First-principles data

Nb2Ni7 (C2/m) by r2SCAN meta-GGA => unit-cell parameter a 4.534 Å, cell parameter along the b axis 8.001 Å, cell parameter along the c axis 6.175 Å, density 9.270 g/cm3, mean nearest-neighbor separation 2.380 Å, lattice angle β of the conventional cell 107.4 degrees
Ag2 As1 Ba1 Sb1 (P4/nmm, tetragonal) by r2SCAN+rVV10 => interband ε2 at 0.5 eV 44, interband ε2 at 0.75 eV 33, interband ε2 at 1 eV 15, interband ε2 at 1.25 eV 6.9, interband ε2 at 1.5 eV 5.5, interband ε2 at 2 eV 4.7
Mn2Hf3S8 (C2/m), at 600 K by r2SCAN meta-GGA => cubic anharmonic force as a percentage of the harmonic force at classical thermal displacements 26, 100 × τ_4ph⁻¹/τ_total⁻¹ for heat-carrying modes 12, tunnelling contribution as a percentage of thermal conductivity 16
Hf2 Mo1 Pt1 (P4/mmm, tetragonal) by r2SCAN meta-GGA => single-crystal elastic constant C13 118.4 GPa, single-crystal elastic constant C33 303.9 GPa, single-crystal elastic constant C44 61.01 GPa, Poisson's ratio from the Hill-averaged bulk and shear moduli 0.334, polycrystalline longitudinal sound velocity 4.290 km/s, vt (polycrystal) 2.144 km/s
Be13 Tm1 (Fm-3c, cubic), (110) slab, terminated by half a plane of TmBe over Be by r2SCAN meta-GGA => direction-averaged surface stress (tensile positive) 1.3 N/m
lithium cobalt silicate (Li2CoSiO4) (Pna2_1, orthorhombic) by r2SCAN+U shifted to the HSE06 gap => photon energy hν at the 1 per micron onset of direct absorption 5.06 eV, computed excess of the optical onset over the energy gap 0.03 eV, photon energy hν at the 10 per micron onset of direct absorption 6.01 eV, optical absorption coefficient for vertical transitions at a wavelength of 589 nm 0.00 per μm, η_max of an ideal 0.5 μm thick solar cell (direct transitions only) 0.0 %
niobium arsenide (NbAs) (I4_1md, tetragonal), -2% biaxial strain in the (110) plane by r2SCAN+rVV10 => energy relative to the unstrained structure 18.33 meV/atom, ⟨σ∥⟩ (tension positive) -8.558 GPa
Al7 Ba2 Cu1 (P-4m2, tetragonal) by r2SCAN meta-GGA => absolute value of eQV_zz/h at the copper nucleus 7.35 MHz, frequency of the uppermost Cu NQR line 3.68 MHz
orthorhombic platinum silicide, dilute limit of Y doping by r2SCAN meta-GGA (remark: it replaces Si; with a chemical potential of -0.44 eV for the replaced atom) => solution enthalpy referenced to the pure solute element -0.69 eV
K1 Sb1 Sr1 (P4/nmm, tetragonal) by DFT (PBEsol) (remark: doubtful) => harmonic mean of the directional hole effective masses 1.301 mₑ
Co1 Mo1 W1 (Fddd, orthorhombic) by r2SCAN meta-GGA => ωp 2.68 eV, rms electron group velocity at EF 2.36 ×10⁵ m/s, ρ0 × λ 17.2 ×10⁻¹⁶ Ω m², minimum plasma frequency 2.42 eV, Drude plasma energy (maximum over directions) 3.13 eV, product of bulk resistivity and mean free path (ρ0λ) along the optimal axis 12.9 ×10⁻¹⁶ Ω m²
Br1 Cl1 Fr1 H1 (Pm, monoclinic) by r2SCAN+rVV10 => ⟨q_Bader⟩(Fr) 0.88 e, ⟨q_Bader⟩(H) 0.37 e, ⟨q_Bader⟩(Br) -0.69 e, ⟨q_Bader⟩(Cl) -0.55 e
Ba2 Nb3 O8 S2 Ta4 (I4/mmm, tetragonal) by r2SCAN meta-GGA => bulk modulus 134 GPa
Cs1 Cu1 S4 (P2_12_12_1, orthorhombic), F_S, site 4a at 0.18 0.9 0.1 by r2SCAN+rVV10 with HSE06 band edges => (+/0) donor level above the valence band 0.55 eV, donor ionization energy (+/0) 2.30 eV, acceptor ionization energy (0/-) 1.36 eV, (0/-) acceptor level below the conduction band 1.49 eV
orthorhombic dichromium boride, (010) slab, 5.5 Å film by HSE06 hybrid DFT => workfunction 4.0 eV; vs experimental value: Cr2B (Fddd): work function = 2.46 eV (extrapolated to 0 K from linear high-temperature dependence)
ordered Cd0.4Hg0.4Zn0.2Se0.6S0.4 (Cm, monoclinic), +2% biaxial strain in the (100) plane, other dimensions held by Stillinger-Weber (force field) => energy relative to the unstrained structure 8.843 meV/atom, ⟨σ∥⟩ (tension positive) 2.672 GPa